Simulation summary

AgMo on amorphous HfO2 by r2SCAN with HSE06 band edges (remark: a learned potential made the glass; doubtful) => p-type Schottky barrier 3.93 eV
C₁₈H₁₈N₈Pd (space group P1̄, #2) by r2SCAN+rVV10 shifted to the HSE06 gap => real part of the refractive index at 589 nm with the electric field 33° off the b axis 1.58, n (λ = 589 nm, E at 26° to c) 2.05, n (λ = 589 nm, E at 53° to a) 2.25
ZrPdIn (space group P6̄2m, #189) by r2SCAN meta-GGA => number of electrons in occupied 4d states per Zr atom 2.9, band center ε_4d − EF of occupied Zr states -2.29 eV, number of electrons in occupied 4d states per Pd atom 9.2, band center ε_4d − EF of occupied Pd states -3.87 eV, number of electrons in occupied 5s states per In atom 1.1, band center ε_5s − EF of occupied In states -6.36 eV
Sc₂Ta (space group C2/m, #12) by r2SCAN meta-GGA => distance between nearest tantalum atoms 2.70 angstrom, distance between the nearest scandium and tantalum atoms 2.96 angstrom, distance between nearest scandium atoms 3.07 angstrom
Mg₇Zn₂ (space group P3̄m1, #164) by r2SCAN meta-GGA => distance between the nearest magnesium and zinc atoms 2.79 angstrom, distance between nearest magnesium atoms 2.91 angstrom
L12 TaCo3 (space group Pm-3m), (221) surface by r2SCAN meta-GGA => workfunction 4.6 eV
Ru₂RhNi₂Al₅ (space group P4mm, #99), neutral Ru vacancy (8-fold site), pure-element reservoirs, 40-atom supercell by rev-vdW-DF2 (remark: doubtful: it includes the strain energy of another functional's geometry) => formation enthalpy 1.2 eV
Ru₃Zn₂Si (space group P2/m, #10) by HSE06 hybrid DFT => density of states within about 0.4 eV of the Fermi energy 0.688 states/eV per atom
Li₂ThS₃ (space group C2/m, #12) by r2SCAN meta-GGA => r2SCAN band gap before spin-orbit correction 2.88 eV
Mg₄Zn₃O₇ (space group R3̄m, #166), ε_biax = -3% in the (0001) plane, all other strains zero by rigid-ion Morse (force field) => energy relative to the unstrained structure 24.57 meV atom⁻¹, mean in-plane stress (negative in compression) -15.18 GPa
SrCu₃Sn₂ (space group C2/m, #12) by r2SCAN meta-GGA => Vzz at the Sr nucleus -2.75 ×10²¹ V/m², strontium electric field gradient (EFG) asymmetry parameter 0.13, unsigned quadrupole coupling constant (QCC) of Sr 20.3 MHz, highest pure quadrupole resonance frequency of strontium 3.38 MHz
B3 ZnO by HSE06 hybrid DFT => calculated smallest valence-to-conduction band separation at the same k-point 2.38 eV, mass per unit volume 5.66 g/cm³, formation energy with respect to competing phases 11 meV atom⁻¹ [measured: band gap = 3.27 eV (zinc blende); ZnO (P63mc): density = 5.6 g/cm³ (pigment)]
GaAlN₂ (space group R3m, #160), ε_biax = -1% in the (0001) plane by SCAN => energy relative to the unstrained structure 3.899 meV atom⁻¹, mean in-plane stress (negative in compression) -5.530 GPa
Y3Te2Se (space group I4/mmm), (110) surface, 8.9 Å film by r2SCAN meta-GGA => E_surf 0.4 J m⁻²
Ir(111)/VC(110) by r2SCAN+rVV10 => interfacial separation 1.73 angstrom
YCuAg (space group C2/m, #12) by r2SCAN meta-GGA => resistivity–mean free path product along the worst axis 24.9 ×10⁻¹⁶ Ω m²
Fm-3m Cu(100) on P4mm BaTiO3(100) by r2SCAN+rVV10 => shortest film–substrate distance 2.03 angstrom, interfacial dipole energy 0.324 eV
NiCoO₃ (space group P1̄, #2) by HSE06 hybrid DFT => max abs(m) in Ni atomic spheres 1.65 μB, max abs(m) in Co atomic spheres 0.92 μB
Sr₂CaO₃ (space group P3̄m1, #164) by r2SCAN meta-GGA => reaction energy for sulfidation by H₂S -1.19 eV per H₂S
(101̄4) Bi2Te3-type In₂Te₃ surface, Te termination above In, Te, Te and In by r2SCAN+rVV10 => workfunction 5.5 eV
CaZn₂As₂ (space group P3̄m1, #164) by r2SCAN meta-GGA => Fröhlich binding energy for holes 14 meV, electron Fröhlich polaron binding energy 13 meV
WMoTe₂Se₂ (space group P3m1, #156) by r2SCAN+rVV10 => m* of holes parallel to the (001) plane 0.60 m0
MgSc₂O (space group R3̄m, #166) by DFT (PBEsol) => heat of formation -1.6 eV per atom
Rh₄GeSi₃ (space group Pm, #6) by r2SCAN meta-GGA => number of electrons in occupied 4d states per Rh atom 8.4, band center ε_4d − EF of occupied Rh states -3.20 eV, number of electrons in occupied 4s states per Ge atom 1.4, band center ε_4s − EF of occupied Ge states -9.29 eV, number of electrons in occupied 4p states per Ge atom 2.6, band center ε_4p − EF of occupied Ge states -4.18 eV
SrCaGaGeN (space group P2₁/m, #11), electron transport by HSE06 + spin-orbit coupling => Seebeck coefficient at 600 K and a carrier concentration of 1e+18 cm⁻³ -154 μV K⁻¹, Seebeck coefficient at 600 K and a carrier concentration of 1e+19 cm⁻³ -428 μV K⁻¹, Seebeck coefficient at 600 K and a carrier concentration of 1e+20 cm⁻³ -244 μV K⁻¹, Seebeck coefficient at 600 K and a carrier concentration of 1e+21 cm⁻³ -80 μV K⁻¹
CuPt-ordered InGaAs₂, at T = 600 K by r2SCAN+rVV10 => lattice thermal conductivity along the a axis within a single 100 nm grain 5.2 W m-1 K-1, κL along b in a single 100 nm grain 5.2 W m-1 K-1, c-axis lattice thermal conductivity of a single 100 nm grain 4.0 W m-1 K-1
DyPd₂Si (space group Pnma, #62) by r2SCAN meta-GGA => heat of formation -1.0 eV per atom
Al₄BAs₃Sb₂ (space group R3m, #160) by DFT (PBEsol) => lowest ω_opt(Γ) (< 0 if imaginary) 37.60 cm-1
CdAsS₂Br (space group C2/m, #12) by r2SCAN meta-GGA => average volume per atom 24 A^3/atom
F-43m BeS(110) on Pnma Mg2SiO4(010) by r2SCAN+rVV10 with HSE06 band edges => barrier height for holes going from BeS to Mg₂SiO₄ 2.16 eV, barrier height for electrons going from Mg₂SiO₄ to BeS -0.54 eV
Mn₃Te₂Se₂ (space group C2/m, #12) by r2SCAN meta-GGA => Vzz at the Te nucleus -14.6 ×10²¹ V/m², tellurium electric field gradient (EFG) asymmetry parameter 0.63, Vzz at the Se nucleus 4.39 ×10²¹ V/m², selenium electric field gradient (EFG) asymmetry parameter 0.10
MgVO₂ (space group Fd3̄m, #227) by r2SCAN meta-GGA => maximum atomic magnetic moment μ_max 2.11 μB, saturation magnetisation μ_0M_s 0.00 T, min(E_non-FM) − EFM -315.3 meV per magnetic atom